Computed values

DFT (r2SCAN) run on CoCuGa2 (P4/mmm) finished: nearest-neighbour bond length d(Co–Ga) = 2.49 Å, nearest-neighbour bond length d(Cu–Ga) = 2.57 Å
DFT (r2SCAN) run on Mg2RuH6 (Fm-3m) finished: modulus of rigidity (G) = 57.4 GPa, elastic modulus (E) = 139 GPa, Poisson ratio = 0.21, ρ = 3.59 g cm⁻³, B = 81.3 GPa, A^U = 0.00
DFT (r2SCAN) run on Fe3Zn4 (P63/m) finished: mean Bader atomic volume of iron = 12.5 Å³, mean Bader atomic volume of zinc = 13.0 Å³
DFT (r2SCAN) run on La2Pd2Pt6Sb (Amm2) finished: compression modulus = 143 GPa
r2SCAN shifted to the HSE06 gap run on Rb3SiH7 (P4/mbm) finished: optical absorption edge at 1 μm⁻¹ (direct transitions only) = 4.33 eV, calculated absorption onset energy minus bandgap = 0.45 eV, optical absorption edge at 10 μm⁻¹ (direct transitions only) = 5.03 eV, direct contribution to the absorption coefficient at 589 nm = 0.00 per μm, ideal solar cell efficiency η (thickness L = 0.5 μm, direct absorption) = 0.0 %
DFT (r2SCAN) run on FePt2 (I4/mmm) finished: frequency-pressure slope of the highest phonon mode = 2.4 cm-1/GPa, γ_i of the highest-frequency mode = 2.14, minimum mode Grüneisen parameter for frequencies at or above 50 cm-1 = 2.14, B = 233 GPa
DFT-PBEsol run on AlSnO3 (P-31m), in the AlGeO3 lattice finished: lowest ω_opt(Γ) (< 0 if imaginary) = 60.66 1/cm, average high-frequency dielectric constant = 3.871, isotropically averaged refractive index n(λ → ∞) = 1.968, linear birefringence (e-ray index minus o-ray index) = 0.031
r2SCAN+rVV10 with HSE06 band edges run on R-3 MgPdF6(01-12) on a P3121 AlPO4(10-10) substrate finished: valence-band offset (MgPdF6 minus AlPO4) = 0.23 eV, conduction-band offset (MgPdF6 minus AlPO4) = -3.37 eV
DFT (LDA) run on URuGa5 (P4/mmm) finished: mean density of states in a window of roughly ±0.4 eV centred on E_F = 0.889 states/eV per atom, maximum site-projected spin moment = 1.441 μ_B
DFT (r2SCAN) run on Cr5Al8 (R3m) finished: interband contribution to ε_2 at 0.5 eV = 69, interband contribution to ε_2 at 0.75 eV = 59, interband contribution to ε_2 at 1 eV = 48, interband contribution to ε_2 at 1.25 eV = 39, interband contribution to ε_2 at 1.5 eV = 29, interband contribution to ε_2 at 2 eV = 25
DFT (r2SCAN) run on Rb2BeF4 (Pnma) finished: ε_∞ = 2.00, vibrational part of the static dielectric constant = 4.18, n = 1.42, double refraction = 0.004, R (below E_g) = 0.030, clamped-ion polarisability = 6.81 Å³ per formula unit; vs lab value: refractive index = 1.383
DFT (r2SCAN) run on NaNbS6 (Cc), calculated at 300 K finished: lattice thermal conductivity along the a axis = 0.55 W m-1 K-1, κ_ph ∥ b = 0.55 W m-1 K-1, lattice thermal conductivity κ_l in the c direction = 2.0 W m-1 K-1
DFT (r2SCAN) run on Sr3Ca4Sn4 (Immm) finished: closest Sn–Sn contact distance = 3.05 Å, nearest-neighbour bond length d(Ca–Sn) = 3.16 Å, nearest-neighbour bond length d(Sr–Sn) = 3.55 Å
r2SCAN+rVV10 run on NpI2Br (C2/m) finished: Np atomic magnetic moment μ(Np) = 3.76 μ_B
HSE06+MBD-FI (on r2SCAN+rVV10's structures) run on AlO(OH) (P63mc), scheme: MBD-FI, parts: layers finished: exfoliation energy at the HSE06+MBD-FI level = 130.3 meV Å⁻²
DFT (r2SCAN) run on VRuAs (F-43m) finished: formation enthalpy = -0.46 eV atom⁻¹